Simulation summary

a cubic K2Pt(110)/monoclinic As2Se3(010) stack was studied in r²SCAN+rVV10 with HSE06 band edges, where its VBO (K2Pt − As2Se3) equals 0.0750 eV and its CBO (K2Pt − As2Se3) equals -0.0649 eV.

Within DFT-r2SCAN, tetragonal BaTe3 (P-421m, No. 113) (remark: doubtful) is found to have a relative permittivity ε_r (electronic contribution, averaged over directions) of 10.40 and an orientationally averaged refractive index in the long-wavelength limit of 3.224.

Within r²SCAN+rVV10, a film of trigonal BaZnO2(10-10) on cubic BAs(111)B is found to have an ideal work of separation of 2.13 J/m^2, a shortest distance across the interface of 1.23 Å and an interface dipole of -3.13 eV.

rhombohedral Zr2VMo3 (R-3m, No. 166) was studied in DFT-r2SCAN, where its Zr 4d partial density of states at the Fermi level per eV per Zr atom equals 0.56, its V 3d partial density of states at the Fermi level per eV per V atom equals 1.27 and its Mo 4d partial density of states at the Fermi level per eV per Mo atom equals 0.38.